First-principles data

formula & space group & theory & 400–700 nm absorption cross section per volume of a sphere in water in the small-particle limit [μm²/μm³] & 700–1350 nm absorption cross section per volume of a sphere in water in the small-particle limit [μm²/μm³] \\
\hline
Ta5MoMn4 & P4/mmm & r2SCAN & 7.7 & 3.1 \\
SrPtSn2Ge & I4mm & r2SCAN & 13 & 5.2 \\
SrPd9Ge3 & C2/m & r2SCAN & 20 & 4.9 \\
Ni2Ge & P2_1/m & r2SCAN & 19 & 4.0 \\
Y3Mg4Pt4 & Immm & r2SCAN & 24 & 4.6 \\
Ti2NbPd8 & C2/m & r2SCAN & 8.5 & 3.8 \\
SrMgIr2Si & P4/nmm & r2SCAN & 16 & 5.0 \\
La2Pd6Sn & P-3m1 & r2SCAN & 16 & 5.7 \\
HfZr3Se6 & C2/m & r2SCAN & 21 & 13 \\
A15 Ta3Ge & - & r2SCAN & 11 & 4.3 \\
LaRuGa & Pnma & r2SCAN & 13 & 4.9 \\
Mg6In5 & Cmmm & r2SCAN & 7.5 & 2.5 \\
TiMnRh2 & P4/mmm & r2SCAN & 9.1 & 3.8 \\
La3TiSb5 & P63/mcm & r2SCAN+rVV10 & 13 & 4.6 \\
ZrTi2H4 & Fd-3m & r2SCAN & 23 & 2.9 \\
PuRh2Si2 & I4/mmm & r2SCAN & 17 & 4.0 \\
Rh7In3 & C2/m & r2SCAN & 13 & 3.0 \\
Y2Ga3Al & Fmmm & r2SCAN & 13 & 6.8 \\
Ca6PdIn5 & Immm & r2SCAN & 29 & 6.1 \\
V6PtSn & Pm-3 & r2SCAN & 11 & 3.0 \\
CaC2-type LuC2 & - & r2SCAN & 79 & 0.96 \\
Ca2Ga3Al & Fmmm & r2SCAN & 17 & 8.3 \\
MgHf2Nb3N6 & C2/m & r2SCAN & 27 & 3.5 \\
CaAs & P6_3/mmc & r2SCAN+rVV10 & 13 & 0.34 \\
LaRhPO & P4/nmm & r2SCAN & 12 & 9.9 \\
Li4Pd3 & I4/mmm & r2SCAN & 28 & 5.9 \\
SrIrIn3 & P2_1/m & r2SCAN & 22 & 5.6 \\
Sc6As2PTe3 & C2/m & r2SCAN & 12 & 9.7 \\
V6PdPt & Pm-3 & r2SCAN & 11 & 2.6 \\
Pt2Cu2Au & Cmmm & r2SCAN & 17 & 3.3 \\
TlInS & P2_1/m & r2SCAN+rVV10 & 12 & 3.3 \\
InTa5S8 & C2/m & r2SCAN & 12 & 6.0 \\